First-principles data

| formula | symmetry | case | theory | result |
|---|---|---|---|---|
| orthorhombic RuB$_2$ | - | - | DFT-r2SCAN | softest optical mode frequency at q = 0 (negative if unstable) 138.4 1/cm |
| ordered Cs$_{0.25}$K$_{0.75}$H | No. 139 | - | DFT-r2SCAN | softest optical mode frequency at q = 0 (negative if unstable) 54.96 1/cm; mean electronic dielectric constant ε$_∞$ 2.672; polarization-averaged long-wavelength refractive index 1.635; birefringence (n$_e$ − n$_o$) -0.008 |
| Ga$_2$AgHf | No. 123 | - | DFT-r2SCAN | softest optical mode frequency at q = 0 (negative if unstable) 85.89 1/cm |
| GaIn$_2$P$_3$ | No. 119 | under an applied pressure of 2 GPa | DFT-PBEsol | softest optical mode frequency at q = 0 (negative if unstable) 58.95 1/cm; isotropic average of the lattice thermal conductivity tensor at 300 K 36.80 W m⁻¹ K⁻¹; κ$_L$ (⊥ c, 300 K) 40.41 W m⁻¹ K⁻¹; Tr(κ$_L$)/3 at 300 K with zero isotopic mass variance 37.63 W m⁻¹ K⁻¹ |
| Mg$_3$Au$_2$ | No. 166 | with the lattice vectors of Au$_2$Ag$_3$ | DFT-r2SCAN | softest optical mode frequency at q = 0 (negative if unstable) 27.21 1/cm |
| ordered Mg$_{0.25}$Zn$_{0.75}$ZrRh | No. 107 | under uniaxial strain of -2.4% in the [001] direction | DFT-PBEsol | softest optical mode frequency at q = 0 (negative if unstable) 49.91 1/cm |
| Mg2CdN2 | I4/mmm | - | PET-OMat-S (machine-learned potential) | softest optical mode frequency at q = 0 (negative if unstable) 103.3 1/cm |
| antiperovskite AlGd$_3$C | - | - | SevenNet-0 (machine-learned potential) | softest optical mode frequency at q = 0 (negative if unstable) 58.93 1/cm |
| Cd2Zn3SSe4 | R3m | - | HISS | softest optical mode frequency at q = 0 (negative if unstable) 30.94 1/cm |
| MgAgSr$_2$ | No. 38 | - | DFT-HSE06 | softest optical mode frequency at q = 0 (negative if unstable) 67.31 1/cm |
| As$_2$Se$_3$ | No. 12 | ε = -1.5% along [010], all other strain components zero | MACE-MPA-0+D3(BJ) (machine-learned potential) | softest optical mode frequency at q = 0 (negative if unstable) 47.83 1/cm |
| NiHg | No. 221 | -0.75% (001) biaxial strain | vdW-DF2 | softest optical mode frequency at q = 0 (negative if unstable) 124.6 1/cm |